Computed values

Crystal; Symmetry; Theory; Remark; Highest phonon wavenumber at q = 0 (without LO–TO splitting) [cm⁻¹]
cubic ScNbFe4; F-43m; r2SCAN; without LO-TO splitting; 366